First-principles data

PBEsol+DMFT at 600 K, paramagnetic predicts that MnTaN [P4/nmm] (double counting: following, bands: pbesol, kelvin: 600) has an Eg (DMFT, paramagnetic) of 0.0 eV, a DMFT quasiparticle mass enhancement m*/mb of 2.70, a γ per formula unit (DMFT) of 35.3 mJ/(mol K²), a largest long-time local moment (z component, paramagnetic DMFT) of 1.23 μ_B and a largest instantaneous local magnetic moment along one axis from DMFT of 2.23 μ_B.